First-principles data

Calculations on In2Cu2Se3S in C2 with HSE yield a calculated least direct gap of 0.91 eV. Experiment gives CuInS0.5Se1.5 (alloy, I-42d) a band gap of 1.0 eV (film, spray pyrolysis). With r²SCAN, we obtain for PuNi3-type Ni3Y a mean on site force constant (Y) of 118 N/m and a mean on site force constant (Ni) of 128 N/m.